Compound  Symmetry  System  Theory  Vibrational entropy at 190 K from SCPH with an r2SCAN-corrected machine-learning potential [J/(mol K)]  Lowest temperature of dynamical stability from SCPH with an r2SCAN-corrected MLIP [K]
BaCuScTe3  Cmcm  temperature: 190  self-consistent phonons (a learned potential corrected by r²SCAN, on DFT's structure as the potential relaxed it when warm)  199.2  0.0